Simulation summary

Mg4TeSe3 (#160), N replacing Se, Wyck. 3a, frac. coords. 0 0 0.06 / r2SCAN+rVV10 with HSE06 band edges / number of unpaired spins in charge state 0: 1 / number of unpaired spins in charge state -1: 0.00
lithium uranium oxide (Li4UO5) (#87), Li self-interstitial / r2SCAN with HSE06 band edges / number of unpaired spins in charge state +1: 0.00 / number of unpaired spins in charge state 0: 1
LiNbO3-type ZnGeO3 (#161), N replacing O / r2SCAN with HSE06 band edges / number of unpaired spins in charge state +1: 2 / number of unpaired spins in charge state 0: 1 / number of unpaired spins in charge state -1: 0.00
C13H8AgF3N2O3S2 (#2), missing F atom, Wyckoff position 2i (0.33, 0.92, 0.91) / r2SCAN+rVV10 with HSE06 band edges / number of unpaired spins in charge state 0: 1 / number of unpaired spins in charge state -1: 0.00
AlCuGeS4 (#82), Sb replacing Ge / r2SCAN with HSE06 band edges / number of unpaired spins in charge state +1: 0.00 / number of unpaired spins in charge state 0: 1 / number of unpaired spins in charge state -1: 0.00
GaAgP2Se6 (#163), As replacing Se / r2SCAN+rVV10 with HSE06 band edges / number of unpaired spins in charge state 0: 1 / number of unpaired spins in charge state -1: 0.00
lanthanum molybdenum oxide (La6MoO12) (#148), missing Mo atom / r2SCAN with HSE06 band edges / number of unpaired spins in charge state -4: 0.00 / number of unpaired spins in charge state -6: 0.00
silver phosphide (AgP15) (#2), missing Ag atom / r2SCAN+rVV10 with HSE06 band edges / number of unpaired spins in charge state 0: 1 / number of unpaired spins in charge state -1: 0.00
copper magnesium indium telluride (CuMgInTe3) (#8), Mn replacing Mg / r2SCAN+rVV10 with HSE06 band edges / number of unpaired spins in charge state 0: 5
rutile MgF2 (P42/mnm), O on F's site / r2SCAN with HSE06 band edges / number of unpaired spins in charge state +3: 0.00 / number of unpaired spins in charge state +2: 1 / number of unpaired spins in charge state 0: 1 / number of unpaired spins in charge state -1: 0.00
CaAs2O6 (P-31m), Mo on As's site / r2SCAN with HSE06 band edges / number of unpaired spins in charge state +1: 0.00 / number of unpaired spins in charge state 0: 1 / number of unpaired spins in charge state -1: 2
ScTeO3F (#52), vanadium replacing Sc, 4d position, fractional coordinates 0.07, 0.25, 0.25 / r2SCAN with HSE06 band edges / number of unpaired spins in charge state +2: 0.00 / number of unpaired spins in charge state +1: 1 / number of unpaired spins in charge state 0: 2 / number of unpaired spins in charge state -1: 3